Formula	Space group	Case	Functional	Surface energy [J/m2]
rhombohedral Ni6ScGe4	R-3m, rhombohedral	(11-23) surface	DFT-r2SCAN	1.35
HgGa2O4	Pnma	(210) surface	DFT-r2SCAN	0.98